DFT results

HSE06 gives YIrCoSi2 (yttrium iridium cobalt silicide) (I-4m2, tetragonal) (fixed CaIrCoSi2 cell) a computed bandgap of 0.00 eV. r²SCAN gives Er(SO4)(OH) (P21/c, monoclinic) (remark: 4f levels left out) a computed bandgap of 6.49 eV. r²SCAN gives Fr2HgH4 (francium mercury hydride) (Pnma, orthorhombic) a computed bandgap of 3.45 eV. HSE06 predicts that La4In4SeS (C2/m, monoclinic) has a computed bandgap of 0.00 eV. In the lab, Ag0.5In0.5ZnS2 (alloy) shows an optical gap of 1.95 eV (solid solution of ZnS and AgInS2). r²SCAN predicts that AgZn2InS4 (silver zinc indium sulfide) (I-4, tetragonal) has a computed bandgap of 1.43 eV. HSE06 predicts that Rb3AgHg2F9 (rubidium silver mercury fluoride) (P-3m1, trigonal) has a computed bandgap of 0.00 eV. r2SCAN+rVV10 predicts that C9H18N2O3S (P-1) has a computed bandgap of 4.59 eV. r2SCAN+rVV10 gives Cs2SrU3S8 (R3m) a computed bandgap of 0.40 eV.